Simulation summary

When rhombohedral Mg2InTi3S8 [No. 166] is calculated with HSE06, the maximum absolute local magnetic moment on Ti (atomic-sphere integration) is 0.81 Bohr magnetons.
We ran HSE06 on RbFeP3O9 [P1] and found that its maximum absolute local magnetic moment on Fe (atomic-sphere integration) is 3.51 Bohr magnetons.
We ran HSE06 on RbCuScS3 [Cmcm] and found that its maximum absolute local magnetic moment on Cu (atomic-sphere integration) is 0.46 Bohr magnetons and its maximum absolute local magnetic moment on S (atomic-sphere integration) is 0.14 Bohr magnetons.
We ran HSE06 on tetragonal Sr2Ti2SbAsOF2 [No. 107] and found that its maximum absolute local magnetic moment on Ti (atomic-sphere integration) is 0.66 Bohr magnetons.
We ran HSE06 on ScCoAs2 [P4/nmm] and found that its maximum absolute local magnetic moment on Co (atomic-sphere integration) is 1.07 Bohr magnetons.
When monoclinic Fe2RuI8 [No. 12] is calculated with HSE06, the maximum absolute local magnetic moment on Fe (atomic-sphere integration) is 3.81 Bohr magnetons, the maximum absolute local magnetic moment on Ru (atomic-sphere integration) is 0.29 Bohr magnetons and the maximum absolute local magnetic moment on I (atomic-sphere integration) is 0.13 Bohr magnetons.
When monoclinic Zn2CoF6 [No. 15] is calculated with HSE06, the maximum absolute local magnetic moment on Co (atomic-sphere integration) is 2.62 Bohr magnetons.
We ran HSE06 on monoclinic MnP2O6 [No. 15] and found that its maximum absolute local magnetic moment on Mn (atomic-sphere integration) is 4.22 Bohr magnetons.